Computed values

orthorhombic silver indium sulfide by r²SCAN+rVV10 => total magnetic moment per atom 0.00 μB per atom
Ca-Co-Zn compound CaCo2Zn in R3m, no. 160 by r2SCAN => ΔE_f -0.02 eV atom⁻¹
SnBa2CsS4Cl in I4/mcm, no. 140, T = 300 K by r²SCAN+rVV10 => κ_L along a 0.99 W/(m K), b-axis lattice thermal conductivity 0.99 W/(m K), κ_L,c 1.5 W/(m K)
Zr-Co-Zn compound ZrCo5Zn7 in Imm2, no. 44 by r2SCAN => shortest Co–Co distance 2.38 Å, nearest-neighbour bond length d(Co–Zn) 2.45 Å, shortest Zn–Zn distance 2.55 Å, nearest-neighbour bond length d(Zr–Zn) 2.79 Å
Ba2InBi4 in I4/mmm by r²SCAN+rVV10 => interband ε_2 at 0.5 eV 52, interband ε_2 at 0.75 eV 32, interband ε_2 at 1 eV 27, interband ε_2 at 1.25 eV 20, interband ε_2 at 1.5 eV 16, interband ε_2 at 2 eV 11
cesium dysprosium plutonium sulfide Cs2DyPu2S6 in C2/m, no. 12 by r²SCAN+rVV10 => abs(m_s) on Pu (SOC, no 4f moments) 4.21 μ_B, total m_s (with SOC, excl. 4f) 8.70 μB per formula unit
barium strontium gold oxide BaSr4Au2O8 in I4/mmm, no. 139, V(Sr) by r²SCAN with HSE06 band edges (remark: further charges may be stable) => unpaired-spin count for q = -1 1, unpaired-spin count for q = -2 0.00
hafnium titanium nitride Hf2TiN in P63/mmc, no. 194 by PBEsol => DOS within ~0.2 eV of E_F 0.910 states/eV per atom, Voigt–Reuss–Hill shear modulus 85.48 GPa, Young's modulus (Voigt–Reuss–Hill average) 216.8 GPa, C11 290.3 GPa, C12 115.5 GPa, C13 72.77 GPa
CaNi2O4 in Cmcm by r²SCAN+U => total magnetic moment per atom 0.29 μB per atom
tricadmium silicate in P4/nmm, no. 129 by r2SCAN => second-order elastic constant C11 206 GPa, second-order elastic constant C12 82.3 GPa, second-order elastic constant C13 123 GPa, second-order elastic constant C33 194 GPa, second-order elastic constant C44 55.6 GPa, second-order elastic constant C66 30.9 GPa
lanthanum diphosphide in Cc, no. 9 by GW (G0W0@r²SCAN) => theoretical E_g^dir 1.28 eV, quasi-particle pole strength at the valence band top 0.75, renormalisation factor Z at the conduction-band minimum 0.77, theoretical electronic band gap E_g with SOC included 0.96 eV, theoretical spin-orbit-corrected direct band-gap energy 1.28 eV
thallium manganese chloride Tl2Mn3Cl8 in C2/m, no. 12 by r²SCAN+U+rVV10 => Mn spin moment magnitude (with SOC) 4.47 μ_B
silver zinc indium sulfide AgZn2InS4 in I-42m, no. 121, Al(Zn) by HSE06 => ε(+/0) − E_v 2.15 eV, E_c − ε(+/0) 0.03 eV
barium manganese titanium sulfide Ba2MnTiS6 in R-3m, no. 166 by r2SCAN => average QTAIM charge of Ba 1.55 e, average QTAIM charge of Mn 1.35 e, average QTAIM charge of Ti 1.84 e, average QTAIM charge of S -1.05 e
MnPt6In in Fm-3m by r2SCAN => average QTAIM charge of Mn 1.13 e, average QTAIM charge of Pt -0.38 e, average QTAIM charge of In 1.16 e
Mo-Co-Zn compound MoCo2Zn in Fm-3m, no. 225 by r2SCAN => bare intraband plasma frequency ħω_p 2.72 eV, lowest plasmon frequency 16.44 eV, solar absorptance at zero transmittance 38 %, VLT (10 nm film) 7 %, average imaginary part of the interband relative permittivity (800–2500 nm) 25
Ti-In-Al compound Ti12In3Al in P4/mmm, no. 123 by r2SCAN => D(E_F) 0.71 per eV per atom
vanadium indium oxide V3InO6 in R3, no. 146 by r2SCAN (remark: without LO-TO splitting) => highest Γ-point phonon frequency 605 1/cm
lanthanum rhodium platinum phosphide La2RhPtP2 in P-6m2, no. 187 by r2SCAN => compression modulus 122 GPa
Ni-Pt compound Ni2Pt7 in P-31m, no. 162 by r2SCAN => D(E_F) 0.65 per eV per atom
Cd3SbCl3 in Pm-3m, on the lattice of Cd3SbBr3 by PET-OMat-S (machine-learned potential) => compression modulus 27 GPa
CaRu2SiGe in I4mm by SevenNet-l3i5 (machine-learned potential) (remark: without LO-TO splitting) => highest Γ-point phonon frequency 373 1/cm
lanthanum magnesium silicide LaMgSi3 in Cmcm, no. 63 by r2SCAN => principal component of the electric field gradient at the lanthanum site 4.09 ×10²¹ V/m², lanthanum electric field gradient (EFG) asymmetry parameter 0.75, La quadrupolar coupling constant C_Q (absolute value) 20.3 MHz, highest nuclear quadrupole resonance frequency of lanthanum 4.10 MHz, principal component of the electric field gradient at the magnesium site -0.94 ×10²¹ V/m², magnesium electric field gradient (EFG) asymmetry parameter 0.34
Mg-Rh-In compound MgRh3In3 in R-3m, no. 166 by r2SCAN => atomic volume 18.0 Å3/atom